Computed values

At the DFT-PBE level, Tm3CoGe3 (Cmcm) shows a conventional cell volume of 557.8 Å³ and a number of formula units Z of 4.
According to DFT (LDA), B2 ScAg (Pm-3m) has a conventional cell volume (Z = 1) of 37.22 Å³.
At the DFT (r2SCAN) level, Ge2Se2SnTe (Cmc21) shows a conventional cell volume (Z = 4) of 684.5 Å³ and a volume per atom of 28.52 Å³.
According to PET-OMat-S (machine-learned potential), AlRu (P-6m2) has a conventional cell volume (Z = 1) of 28.22 Å³.
At the DFT-PBEsol level, La2Pd6Al (R-3m) shows a conventional cell volume (hexagonal axes, Z = 3) of 501.6 Å³.
At the r²SCAN+rVV10 level, Ti2Mo3Si3 (I4/m) shows a conventional cell volume of 461.1 Å³, a number of formula units Z of 4 and a volume per atom of 14.41 Å³.
At the hybrid DFT (HSE06) level, CuHg2InSe4 (I-4) shows a conventional cell volume (16 atoms) of 434.5 Å³.
At the DFT-PBEsol level, C3Ta2Zr (P4/nmm) shows a conventional cell volume (12 atoms) of 137.8 Å³.
According to DFT-PBEsol, Cr7FeMo4Ta2V2 (I-42m) has a conventional cell volume of 421.5 Å³ and a number of atoms in the cell of 32.
According to rigid-ion Morse (force field), GeO8SiSn2 (Cmm2) has a conventional cell volume (24 atoms) of 248.4 Å³ and a volume per atom of 10.35 Å³.
According to hybrid DFT (HSE06), Be7PbS5Se3 (P3m1) has a conventional cell volume of 273.5 Å³ and a number of formula units Z of 1.
At the DFT (r2SCAN) level, C2GePb3 (I-4m2) shows a conventional cell volume of 257.2 Å³ and a number of formula units Z of 2.